Simulation summary

compound	space group	functional	main component Vzz of the EFG tensor at K [×10²¹ V/m²]	EFG asymmetry (K)	abs(CQ) for K [MHz]	maximum potassium nuclear quadrupole resonance (NQR) frequency [MHz]	main component Vzz of the EFG tensor at Ta [×10²¹ V/m²]	EFG asymmetry (Ta)
KLa2TaO6	C2/m	DFT-r2SCAN	2.14	0.59	3.11	1.64	22.4	0.06